We ran r²SCAN on H2LiNSr2 (Pnma) (300 K) and found that its 50% quantile of the κL-weighted phonon frequency distribution is 50 cm^-1 and its 90% quantile of the κL-weighted phonon frequency distribution is 137 cm^-1. We ran r2SCAN+U shifted to the HSE06 gap on CoNpO6Sr2 (P21/c) and found that its direct optical absorption onset E_onset at 1 μm⁻¹ is 3.47 eV, its computed onset–gap separation (E_onset − E_gap) is 0.42 eV, its direct optical absorption onset E_onset at 10 μm⁻¹ is 3.56 eV, its α_direct at λ = 589 nm is 0.00 per μm and its theoretical maximum power conversion efficiency of a 0.5 μm thick solar cell from direct absorption is 1.3 %. We ran r²SCAN on strontium peroxide (SrO2) (C2/c) and found that its convex hull distance ΔE_hull is 6 meV/atom, its cohesive energy is 4.58 eV atom⁻¹ and its crystallographic density Dx is 4.42 g/cm³. In the lab, SrO2 (I4/mmm) shows a density of 4.78 g/cm³. When Fe2TaZn (Fm-3m) is calculated with r²SCAN, the unscreened plasma frequency is 3.38 eV, the RMS Fermi velocity is 2.12 ×10⁵ m/s and the ρλ is 10.9 ×10⁻¹⁶ Ω m². When the In0.5Ga0.5P/Al0.4375Ga0.5625As heterojunction, (001) orientation, at the in-plane lattice constant of GaAs is calculated with HSE06 + SOC, the electron barrier from the first layer into the second layer is 0.205 eV, the hole barrier from the first layer into the second layer is -0.230 eV, the computed band gap Eg of the first layer is 1.940 eV and the computed band gap Eg of the second layer is 1.916 eV. When La2P3 (R-3m) is calculated with r²SCAN, the ⟨q_Bader⟩(La) is 1.65 e and the ⟨q_Bader⟩(P) is -1.10 e. We ran r2SCAN+rVV10 with HSE06 band edges on Ba(Cs) in CsNiCl3-type caesium cadmium bromide (at the allowed chemical potentials that minimize its formation energy) and found that its defect formation energy at mid-gap is 0.38 eV. We ran r2SCAN with HSE06's shift on Si0.76P0.24O2.12 glass (remark: a learned potential made the glass) and found that its computed E_Tauc is 8.030 eV and its real part of the refractive index at 633 nm is 1.485. We ran r2SCAN with HSE06 band edges on Co(Zn) in O4Sc2Zn spinel (remark: further charges may be stable) and found that its PL FWHM (300 K, electron capture, initial charge +1) is 0.67 eV. When Al3O6Y (C2/m) is calculated with r²SCAN, the Debye velocity vD is 5.56 km s⁻¹, the fastest elastic wave speed in any crystal direction is 9.48 km s⁻¹, the lowest elastic wave velocity along any direction is 3.97 km s⁻¹, the acoustic impedance Z (polycrystal) is 34.8 MRayl and the Cahill minimum thermal conductivity κ_min at 300 K is 1.51 W m⁻¹ K⁻¹. When Br9CsRb2Sb2 (P-3m1) is calculated with r2SCAN+rVV10, the ⟨q_Bader⟩(Cs) is 0.87 e, the ⟨q_Bader⟩(Rb) is 0.89 e, the ⟨q_Bader⟩(Sb) is 1.40 e and the ⟨q_Bader⟩(Br) is -0.61 e. We ran SevenNet-0 (machine-learned potential) on BaRh2Zn3 (P6/mmm) (remark: doubtful: it relaxed to a cell whose proportions differ from the given one's by over 8%) and found that its lowest zone-center optical phonon frequency (negative if imaginary) is 61.83 cm^-1.